Calculated properties

- RaAu2F12 [P-4m2]: r²SCAN+rVV10 computed single-layer band gap 2.81 eV, computed monolayer band gap with spin-orbit coupling 2.66 eV
- orthorhombic In$_{4}$SeS$_{3}$ [Pmn2$_{1}$, #31]: HSE06 computed single-layer band gap 2.13 eV
- C8H4CuN2O4 [Pnma]: HSE06 computed single-layer band gap 1.47 eV
- monoclinic C$_{6}$H$_{4}$BrHgNO$_{2}$ [C2/c, #15]: HSE06 computed single-layer band gap 4.23 eV
- monoclinic antimony oxysulfide [C2/m, #12]: HSE06 computed single-layer band gap 2.74 eV
- ZnSeO3·H2O [P21/c]: HSE06 computed single-layer band gap 6.22 eV
- C8H8CuN6O4 [P21/c]: HSE06 computed single-layer band gap 2.49 eV
- monoclinic PaOBr [C2/m, #12]: HSE06 computed single-layer band gap 1.13 eV
- orthorhombic LaAt$_{3}$ [Cmcm, #63]: HSE06 computed single-layer band gap 2.58 eV
- TiTe5 [Cm]: HSE06 computed single-layer band gap 0.59 eV
- triclinic plutonium(IV) iodide [P-1, #2]: r²SCAN+rVV10 computed single-layer band gap 0.41 eV, computed minimum vertical band gap of the free-standing layer 0.41 eV, computed monolayer band gap with spin-orbit coupling 0.27 eV
- Bi2MgTe4 [R-3m]: HSE06 computed single-layer band gap 1.61 eV
- trigonal GaGeAsSe [P3m1, #156]: HSE06 computed single-layer band gap 2.36 eV